crystal & space group & system & method & result \\
\hline
wurtzite AlN & P63mc & applied [11-20]–[1-100] shear of +1.12% & HISS & mean electron effective mass 0.33 electron masses \\
tetragonal ordered CoGa0.75Al0.25 & P4/mmm & - & DFT-r2SCAN & bulk modulus 186 GPa \\
SrCa3Cu2O6 & Cm & - & DFT-r2SCAN & rms displacement at 298 K (Cu, a) 0.064 Å; rms displacement at 298 K (Cu, b) 0.057 Å; rms displacement at 298 K (Cu, c) 0.082 Å; rms displacement at 298 K (O, a) 0.076 Å; rms displacement at 298 K (O, b) 0.078 Å; rms displacement at 298 K (O, c) 0.097 Å \\
monoclinic CoTlKI4 & P21/m & - & r2SCAN+U+rVV10 & electrons per atom (filled shells, K 3p) 6.0; band centre from the valence band top (filled shells, K 3p) -12.79 eV; electrons per atom (filled shells, Tl 6s) 2.0; band centre from the valence band top (filled shells, Tl 6s) -3.83 eV; electrons per atom (filled shells, Tl 6p) 0.9; electrons per atom (filled shells, Co 3d) 7.4 \\